{"formula": "orthorhombic Ga4ZrSc", "sg": "Immm, #71", "xc": "DFT (r2SCAN)", "interband contribution to ε2 at 0.5 eV": 46, "interband contribution to ε2 at 0.75 eV": 35, "interband contribution to ε2 at 1 eV": 28, "interband contribution to ε2 at 1.25 eV": 27, "interband contribution to ε2 at 1.5 eV": 23, "interband contribution to ε2 at 2 eV": 19}
{"formula": "cubic Fe4ZrSb", "sg": "F-43m, #216", "xc": "DFT (r2SCAN)", "interband contribution to ε2 at 3 eV": 18, "interband contribution to ε2 at 5 eV": 8.5}
{"formula": "orthorhombic Mg4La3Ge4", "sg": "Immm, #71", "xc": "DFT (r2SCAN)", "interband contribution to ε2 at 3 eV": 20, "interband contribution to ε2 at 5 eV": 7.6}
{"formula": "monoclinic Ga2Ag3Sr", "sg": "C2/m, #12", "xc": "DFT (r2SCAN)", "interband contribution to ε2 at 3 eV": 4.6, "interband contribution to ε2 at 5 eV": 5.4}
{"formula": "Ti2InC", "sg": "R-3m", "xc": "DFT (r2SCAN)", "interband contribution to ε2 at 0.5 eV": 27, "interband contribution to ε2 at 0.75 eV": 34, "interband contribution to ε2 at 1 eV": 30, "interband contribution to ε2 at 1.25 eV": 20, "interband contribution to ε2 at 1.5 eV": 20, "interband contribution to ε2 at 2 eV": 21}
{"formula": "La3Au4Si4", "sg": "Immm", "xc": "DFT (r2SCAN)", "interband contribution to ε2 at 3 eV": 12, "interband contribution to ε2 at 5 eV": 9.3}